compound & symmetry & functional & result \\
\hline
trigonal RbInW2O8 & P-3m1 & r²SCAN & volume of the unit cell 226.7 Å³; number of formula units Z 1 \\
monoclinic FePd8Cu2 & C2/m & r²SCAN & cell volume V (22 atoms) 312.0 Å³ \\
double perovskite cesium silver antimony chloride & Fm-3m & PET-OMAD-S (machine-learned potential) & unit cell volume (Z = 4) 1182 Å³ \\
cubic Mg2SnSe4 & Fd-3m & MS0 & volume of the conventional unit cell 1394 Å³; number of atoms in the cell 56 \\
SrPdSn3 & Fmm2 & GGA-PBEsol & conventional cell volume 514.3 Å³; number of formula units Z 4; volume per atom 25.71 Å³ \\
monoclinic Cd2Hg4S3Se3 & Cm & N12 & volume of the unit cell 654.4 Å³; number of atoms in the cell 24 \\
tetragonal Ni2PtAl3 & P4/mmm & r²SCAN & volume of the unit cell 75.78 Å³; number of atoms in the cell 6 \\
orthorhombic Pb3ZrTiRuO9 & Amm2 & GGA-PBEsol & unit-cell volume 386.9 Å³; number of atoms in the cell 30 \\
rhombohedral Zn2TeSe & R3m & r²SCAN & cell volume (hexagonal axes) 307.7 Å³; number of formula units Z 3 \\
monoclinic Cs7Na5Ce4F24 & Cm & r2SCAN+U & conventional cell volume 1551 Å³; number of formula units Z 2; volume per atom 19.39 Å³ \\
cubic CaYNi2H6 & Fm-3m & GGA-PBEsol & volume of the conventional unit cell 338.4 Å³; number of formula units Z 4 \\
Li3CeY2Se6 & C2/m & r²SCAN & conventional cell volume (Z = 2) 575.3 Å³ \\